DFT results

rhombohedral NpBrClF (space group R3m) | HSE06 | calculated band gap: 3.47 eV
Pr2Cd6O8(O2) (space group C2/m) | r2SCAN | mass per unit volume: 6.73 g/cm³ | energy relative to the most stable decomposition products: 43 meV/atom
orthorhombic ordered Mg0.75Hg0.25S (space group Pmn2_1), S self-interstitial (S_i), in the growth that favours it most | r2SCAN with HSE06 band edges (remark: further charges may be stable) | formation energy at the VBM for charge state -2: 6.93 eV
orthorhombic Sc6Cu5Zn (space group Cmmm) | r2SCAN | main component Vzz of the EFG tensor at Zn: 0.53 ×10²¹ V/m² | asymmetry parameter η of the Zn EFG tensor: 0.88 | magnitude of the Zn quadrupole coupling constant: 1.56 MHz | highest Zn NQR frequency: 0.421 MHz